Simulation summary

With GGA-PBEsol, we obtain for rock-salt titanium nitride a unit cell volume (8 atoms) of 74.33 Å³.